Task: estimate the r2SCAN meta-GGA result for LiTi2N3 [Immm].
Answer: total spin moment per formula unit 0.00 μB

Q: What does r2SCAN meta-GGA give for TaMnSi$_4$ [P4/mmm] (remark: the magnetic order is undecided)?
A: The magnetic moment is 0.00 μB per formula unit.

Task: estimate the DFT (PBEsol) result for Gd$_2$Au$_2$GaBi [P$\bar{6}$m2] (remark: another spin order may be lower).
Answer: total spin moment 14.45 μB/formula unit

Q: What does r2SCAN+rVV10 give for RbYHgS3 [P21/m]?
A: The total magnetization per formula unit is 0.00 μB.

Task: estimate the r2SCAN meta-GGA result for CrAg$_5$ [Cmmm].
Answer: total spin moment per formula unit 0.00 μB

Task: estimate the LAK result for Fe$_7$Co [Im$\bar{3}$m].
Answer: total spin moment per formula unit 20.52 μB

Q: What does r2SCAN+U give for CuMn$_2$F$_6$ [Cc] (remark: the magnetic order is undecided)?
A: The net magnetic moment is 0.00 μB/formula unit.

Task: estimate the HSE06+D3 result for ZrOSe [P$\bar{3}$m1].
Answer: total magnetic moment 0.00 μB per formula unit

Task: estimate the PBE+U result for Sr$_2$Mn$_3$O$_5$ [C2/m].
Answer: net magnetic moment 0.00 μB per formula unit

Task: estimate the r2SCAN+rVV10 result for Ba4CuGa3 [Pmm2] (remark: the magnetic order is undecided).
Answer: total magnetic moment 0.00 μB/formula unit

Q: What does r2SCAN meta-GGA give for SrTc$_2$O$_6$ [P4$_2$/mnm]?
A: The total magnetization per formula unit is 0.00 μB.

Task: estimate the r2SCAN meta-GGA result for La$_7$Rh$_2$Ge$_2$ [Imm2].
Answer: magnetic moment 1.50 μB per formula unit

Q: What does r2SCAN meta-GGA give for WVS3Te [P3m1] (remark: another spin order may be lower)?
A: The magnetic moment is 0.90 μB/formula unit.

Q: What does r2SCAN meta-GGA give for RhAuSnBi$_3$ [Cm]?
A: The magnetic moment is 0.00 μB per formula unit.

Task: estimate the SOGGA result for Mg$_2$Zr$_6$Co$_5$Ru$_3$ [Pm] (remark: another spin order may be lower).
Answer: total moment μ$_{tot}$ 1.39 μB per formula unit

Q: What does HSE06 hybrid DFT give for Ca$_{15}$CuS$_{16}$ [I4/mmm]?
A: The net moment is 0.00 μB/formula unit.

Q: What does r2SCAN+rVV10 give for Nb$_7$S$_{12}$F [P31m]?
A: The total magnetization per formula unit is 0.00 μB.

Task: estimate the r2SCAN meta-GGA result for Ba$_4$PdIn [C2/c].
Answer: total magnetic moment 0.70 μB per formula unit

Q: What does r2SCAN+rVV10 give for Cu$_8$Sn [I4/mmm]?
A: The magnetic moment is 0.00 μB per formula unit.

Q: What does r2SCAN+rVV10 give for CuMoCl$_5$ [C2/m]?
A: The magnetic moment is 0.00 μB per formula unit.

Q: What does r2SCAN+U give for IrV$_3$O$_9$ [C2/c]?
A: The total magnetic moment is 0.00 μB/formula unit.

Task: estimate the r2SCAN+rVV10 result for NdPt$_3$BeB [P$\bar{6}$m2] (remark: 4f moments left out).
Answer: net moment per formula unit 0.00 μB

Q: What does HSE12s give for Ca5MnP4 [Cm] (remark: not the ground state)?
A: The net magnetic moment is 5.0 μB/formula unit.

Q: What does r2SCAN+U give for Cr$_3$Sb$_5$O$_{16}$ [Cc]?
A: The magnetic moment per formula unit is 0.00 μB.